Computed values

With DFT-r2SCAN, we obtain for cubic La-Mg-Fe compound La₁₂MgFe₆ (#204) a states at the Fermi level of 0.95 per eV per atom.
Calculations on ZrNb2Ga2 (P4/mbm) with DFT-r2SCAN yield a states at the Fermi level of 0.61 per eV per atom.
Calculations on tetragonal copper telluride Cu₃Te₂ (#99) with DFT-r2SCAN yield a states at the Fermi level of 0.37 per eV per atom.
With DFT-r2SCAN, we obtain for orthorhombic Cu-Ag-Sn compound CuAgSn (#71) a states at the Fermi level of 0.36 per eV per atom.